Simulation summary

TiPt4Zn2Ga (P4/mmm, tetragonal)
functional: DFT-r2SCAN
theoretical energy gap: 0.00 eV

NbTeSe2 (P2/m, monoclinic)
functional: r2SCAN+rVV10
bare intraband plasma frequency ħω_p: 3.80 eV
minimum principal-axis bare plasma energy ħω_p,min: 1.43 eV
lowest plasmon energy: 19.59 eV
localized surface plasmon resonance quality factor −ε_1/ε_2 at 633 nm: 0.49
solar-weighted absorptance of an optically thick sample: 47 %

PbZn2O4 (P4_122, tetragonal)
functional: r2SCAN+U
bulk elastic modulus: 147 GPa

LiBeP (P6_3mc, hexagonal), bands: hse06, direction: fastest, kelvin: 300, field: 100, length: 50, deformation: 0.5
functional: ensemble Monte Carlo (on r2SCAN's valleys corrected by HSE06, with an input set by hand)
remark: with an input chosen by hand
peak electron drift velocity: 1.55 10⁷ cm/s
electric field to reach 90% of the maximum electron drift velocity: 140 kV/cm
electron velocity roll-off from the peak field E_p to 2E_p: 16 %
v_drift (electrons, F = 100 kV/cm): 1.25 10⁷ cm/s
ensemble-averaged electron energy at a field strength of 100 kV/cm: 0.074 eV
average electron velocity over the first 50 nm at 100 kV/cm: 1.20 10⁷ cm/s

LaNbO3(TeO3) (P-1, triclinic)
functional: DFT-r2SCAN
second-order elastic constant C24: 5.6 GPa
second-order elastic constant C25: 2.7 GPa
second-order elastic constant C26: -6.0 GPa
second-order elastic constant C34: 7.5 GPa
second-order elastic constant C35: -5.8 GPa
second-order elastic constant C36: -7.6 GPa

Fe14CoAl (Cmmm, orthorhombic), (0 1 1) surface
functional: DFT-r2SCAN
E_surf: 2.47 J/m^2

BaTiSi2O7 (C2, monoclinic)
functional: DFT-r2SCAN
theoretical energy gap: 2.99 eV

AgInCr4S8 thiospinel
functional: DFT-r2SCAN
dω/dP of the highest-frequency phonon: 6.1 cm-1/GPa
Gruneisen parameter of the highest phonon mode: 1.40
γ_min for phonon modes with ω ≥ 50 cm-1: -0.3
bulk modulus (K): 88 GPa

Ca5Cu6O12 (P2/c, monoclinic)
functional: r2SCAN+U
formation energy from the elements: -1.88 eV/atom

Ti2PtNiAl2 (P-6m2, hexagonal), (11-20) surface, 8.7 Å film
functional: DFT (LDA)
DOS near E_F (about ±0.2 eV): 1.026 states/eV per atom

CuCrHfS4 (P2, monoclinic)
functional: DFT-r2SCAN
hull distance: 81 meV atom⁻¹
E_coh: 4.82 eV/atom
crystal density: 5.41 g cm⁻³
SOC-corrected formation energy: -1.171 eV/atom

La2AuAs (Cmcm, orthorhombic)
functional: r2SCAN+rVV10
Fermi-level density of states: 0.59 per eV per atom

C18H10F4 (P-1, triclinic)
functional: r2SCAN+rVV10 shifted to the HSE06 gap
static refractive index n(0): 1.84
clamped-ion dielectric permittivity ε(∞): 3.39
589 nm refractive index: 1.92
long-wavelength birefringence: 0.553
optical anisotropy Δn (589 nm): 0.669
Abbe coefficient: 14

SnInO4 (I-4m2, tetragonal), Ge(Sn) defect, 1 in 5
functional: DFT-r2SCAN
substitution energy E_sub: 0.13 eV

Ta6W5Rh (Immm, orthorhombic)
functional: DFT-r2SCAN
bulk elastic modulus: 258 GPa

stannite copper magnesium tin sulfide, V(S) defect, in the growth that favours it most
functional: r2SCAN with HSE06 band edges
remark: further charges may be stable
defect formation energy of the 0 charge state for E_F at the valence band edge: 1.22 eV

Li2Ba2SbAs (P-6m2, hexagonal)
functional: DFT-r2SCAN
conduction-band effective mass: 0.40 m_0

CrPd4, (001) slab, about 8 Å thick, with Ta for the outermost Cr
functional: DFT-PBEsol
DOS near E_F (about ±0.2 eV): 0.906 states/eV per atom
electron spin polarization in an energy window around E_F: 13.78 %
largest atomic spin magnetic moment: 3.176 μ_B

CsNaCaI3Br (Pnma, orthorhombic), temperature: 300
functional: Boltzmann equation in r2SCAN
average κ_L (r2SCAN, 300 K): 0.36 W m-1 K-1
300 K lattice thermal conductivity (LTC) in the lowest-κ direction from r2SCAN Boltzmann transport calculations: 0.19 W m-1 K-1
max/min LTC anisotropy at 300 K (DFT-r2SCAN + BTE): 3.09
mean relative phonon linewidth at 300 K (BTE, r2SCAN): 6.30 %
proportion of κ_L due to wave-like phonon tunnelling at 300 K (Boltzmann equation, r2SCAN): 31.00 %

V2Ni4Cu3 (C2/m), (001) surface
functional: DFT-r2SCAN
E_surf: 1.60 J/m^2

h-boron nitride (P6_3/mmc, hexagonal), at 6 GPa
functional: DD-RSH-CAM
theoretical energy gap: 6.36 eV
observed: BN (hexagonal, P63/mmc) at ambient pressure: band gap = 6.0 eV (direct)

TbOs2Si2 (I4/mmm)
functional: DFT-r2SCAN
interband contribution to ε_2 at 0.5 eV: 46
interband contribution to ε_2 at 0.75 eV: 32
interband contribution to ε_2 at 1 eV: 23
interband contribution to ε_2 at 1.25 eV: 16
interband contribution to ε_2 at 1.5 eV: 12
interband contribution to ε_2 at 2 eV: 7.7

Cs2ZrGe2O7 (C2/c)
functional: DFT-r2SCAN
electron occupation of the 5p subshell per cesium atom: 5.9
cesium 5p band centre (filled states only, valence band top at zero): -6.28 eV
electron occupation of the 4d subshell per zirconium atom: 1.8
zirconium 4d band centre (filled states only, valence band top at zero): -2.78 eV
electron occupation of the 4s subshell per germanium atom: 0.5
germanium 4s band centre (filled states only, valence band top at zero): -6.82 eV

SrRh6SiAs3 (P-6m2, hexagonal), (11-20) surface, As termination above 2 Rh
functional: DFT-r2SCAN
outward displacement of the outermost As atoms relative to the slab centre: 0.04 angstrom

Nd4N2Se3 (C2/c, monoclinic), at 300 K
functional: DFT-r2SCAN
cubic anharmonicity of the forces at classical thermal amplitudes as a percentage of the harmonic term: 16
four-phonon scattering as a percentage of all scattering of heat-carrying phonons: 12
coherences' conductivity κ_C as a percentage of total lattice thermal conductivity: 10

KBaCrO4 (Pnma, orthorhombic)
functional: r2SCAN+U
Weiss temperature: 2.8 K

Li4CoCl6 (Cc, monoclinic)
functional: r2SCAN+U
net spin moment: 0.00 μB/atom

Sr3P2S8 (R-3c, rhombohedral)
functional: r2SCAN+rVV10 shifted to the HSE06 gap
direct optical absorption onset E_onset at 1 μm⁻¹: 4.05 eV
theoretical blueshift of the absorption onset from the bandgap: 0.15 eV
direct optical absorption onset E_onset at 10 μm⁻¹: 4.58 eV
coefficient of direct absorption for 589 nm light: 0.00 per μm
ideal solar conversion efficiency of a 0.5 micron thick PV cell without phonon-assisted absorption: 0.0 %

Li2Sn3Br8 (C2/m, monoclinic)
functional: r2SCAN+rVV10
Li-site V_zz: 0.057 ×10²¹ V/m²
Li quadrupolar asymmetry parameter η_Q: 0.60
Li quadrupolar coupling magnitude: 0.055 MHz
max. NQR freq. (Li): 0.029 MHz

Na2HgS2 (I4/mmm, tetragonal), on the lattice of Na2HgSe2
functional: N12
remark: without LO-TO splitting
top zone-centre optical mode: 352 cm^-1

TiTaIn2 (P4/mmm, tetragonal)
functional: DFT-r2SCAN
unit cell dimension a: 2.948 angstrom
c lattice constant: 8.795 angstrom
crystal density: 9.963 g cm⁻³
mean nearest-neighbour distance: 2.948 angstrom

La2Ir3ZnAs4 (P-4m2, tetragonal)
functional: DFT-r2SCAN
bare plasma frequency ω_pl: 4.12 eV
Fermi-surface rms average of v_F: 5.87 ×10⁵ m/s
λ × ρ_0: 17.6 ×10⁻¹⁶ Ω m²
smallest principal plasma frequency: 3.21 eV
maximum Drude plasma frequency: 4.50 eV
product of bulk resistivity and mean free path (ρ_0λ) along the optimal axis: 15.1 ×10⁻¹⁶ Ω m²